{"compound": "BaNiIr₂", "space_group": "R3̄m", "method": "r2SCAN", "bare intraband plasma frequency ħω_p [eV]": 2.89, "lowest bare plasma energy over all polarisations [eV]": 0.44, "energy of the lowest plasmon mode [eV]": 9.25, "LSPR quality factor −ε′/ε″ (λ = 633 nm)": 0.17, "fraction of incident sunlight absorbed by an opaque specimen [%]": 43, "luminous transmittance of a 10 nm thick film [%]": 26}
{"compound": "V₁₀Si₆B", "space_group": "P3̄1m", "method": "r2SCAN", "bare intraband plasma frequency ħω_p [eV]": 2.72, "lowest bare plasma energy over all polarisations [eV]": 2.67, "energy of the lowest plasmon mode [eV]": 20.68, "fraction of incident sunlight absorbed by an opaque specimen [%]": 43, "luminous transmittance of a 10 nm thick film [%]": 22, "bandwidth of hyperbolic dispersion [eV]": 0.00}
{"compound": "AgSn₄Se₅", "space_group": "I4/m", "method": "r2SCAN+rVV10", "bare intraband plasma frequency ħω_p [eV]": 3.31, "lowest bare plasma energy over all polarisations [eV]": 2.74, "energy of the lowest plasmon mode [eV]": 15.58, "fraction of incident sunlight absorbed by an opaque specimen [%]": 48, "luminous transmittance of a 10 nm thick film [%]": 12, "bandwidth of hyperbolic dispersion [eV]": 0.00}
{"compound": "Y₂ScB₆", "space_group": "Pbam", "method": "r2SCAN", "bare intraband plasma frequency ħω_p [eV]": 2.64, "lowest bare plasma energy over all polarisations [eV]": 2.20, "energy of the lowest plasmon mode [eV]": 17.17, "fraction of incident sunlight absorbed by an opaque specimen [%]": 55, "luminous transmittance of a 10 nm thick film [%]": 32, "bandwidth of hyperbolic dispersion [eV]": 0.00}
{"compound": "YZr2Al2", "space_group": "P4/mbm", "method": "r2SCAN", "bare intraband plasma frequency ħω_p [eV]": 3.74, "lowest bare plasma energy over all polarisations [eV]": 2.48, "energy of the lowest plasmon mode [eV]": 15.06, "fraction of incident sunlight absorbed by an opaque specimen [%]": 47, "luminous transmittance of a 10 nm thick film [%]": 35, "bandwidth of hyperbolic dispersion [eV]": 0.00}
{"compound": "La2MgZn3Ga4", "space_group": "P-4m2", "method": "r2SCAN", "bare intraband plasma frequency ħω_p [eV]": 4.41, "lowest bare plasma energy over all polarisations [eV]": 3.81, "energy of the lowest plasmon mode [eV]": 13.17, "LSPR quality factor −ε′/ε″ (λ = 633 nm)": 0.10, "fraction of incident sunlight absorbed by an opaque specimen [%]": 40, "luminous transmittance of a 10 nm thick film [%]": 20}
{"compound": "YRuIn₅", "space_group": "P4/mmm", "method": "r2SCAN", "bare intraband plasma frequency ħω_p [eV]": 4.43, "lowest bare plasma energy over all polarisations [eV]": 4.22, "energy of the lowest plasmon mode [eV]": 12.55, "fraction of incident sunlight absorbed by an opaque specimen [%]": 42, "luminous transmittance of a 10 nm thick film [%]": 20, "bandwidth of hyperbolic dispersion [eV]": 0.00}
{"compound": "ordered Sn₀.₅Ge₀.₅Sb", "space_group": "R3̄m", "method": "r2SCAN+rVV10", "bare intraband plasma frequency ħω_p [eV]": 9.40, "lowest bare plasma energy over all polarisations [eV]": 9.30, "energy of the lowest plasmon mode [eV]": 5.22, "LSPR quality factor −ε′/ε″ (λ = 633 nm)": 2.0, "fraction of incident sunlight absorbed by an opaque specimen [%]": 12, "luminous transmittance of a 10 nm thick film [%]": 14}
{"compound": "SrRh₂PdGa₄", "space_group": "R3̄m", "method": "r2SCAN", "bare intraband plasma frequency ħω_p [eV]": 4.46, "lowest bare plasma energy over all polarisations [eV]": 1.97, "energy of the lowest plasmon mode [eV]": 13.55, "LSPR quality factor −ε′/ε″ (λ = 633 nm)": 0.47, "fraction of incident sunlight absorbed by an opaque specimen [%]": 40, "luminous transmittance of a 10 nm thick film [%]": 38}
{"compound": "Zr₃O₂", "space_group": "R3̄c", "method": "r2SCAN", "bare intraband plasma frequency ħω_p [eV]": 1.63, "lowest bare plasma energy over all polarisations [eV]": 1.45, "energy of the lowest plasmon mode [eV]": 14.91, "fraction of incident sunlight absorbed by an opaque specimen [%]": 46, "luminous transmittance of a 10 nm thick film [%]": 27, "bandwidth of hyperbolic dispersion [eV]": 0.00}
{"compound": "YbRh₆As₄", "space_group": "P6̄m2", "method": "r2SCAN", "bare intraband plasma frequency ħω_p [eV]": 2.59, "fraction of incident sunlight absorbed by an opaque specimen [%]": 47, "luminous transmittance of a 10 nm thick film [%]": 22, "mean ε2 over 800–2500 nm (interband only, no Drude term)": 29}
{"compound": "Y₆Zn₅Al", "space_group": "Cmmm", "method": "r2SCAN", "bare intraband plasma frequency ħω_p [eV]": 3.50, "energy of the lowest plasmon mode [eV]": 12.87, "fraction of incident sunlight absorbed by an opaque specimen [%]": 47, "luminous transmittance of a 10 nm thick film [%]": 24, "bandwidth of hyperbolic dispersion [eV]": 0.00, "mean ε2 over 800–2500 nm (interband only, no Drude term)": 14}